Calculated properties

Formula; Symmetry; System; Method; Frequency below which heat is carried in 100 nm grains (50%) [cm-1]; Frequency below which heat is carried in 100 nm grains (90%) [cm-1]
rhombohedral CoIn₂GeO₆; R3, rhombohedral; 300 K; r2SCAN+U; 83; 198
rhombohedral BiMg₂InO₆; R3, rhombohedral; 600 K; r2SCAN meta-GGA; 77; 142
orthorhombic BaMgMnTe₃; Cmcm, orthorhombic; 300 K; r2SCAN+rVV10; 46; 90
Ba2SrF6; Immm; at 300 K; r2SCAN meta-GGA; 63; 169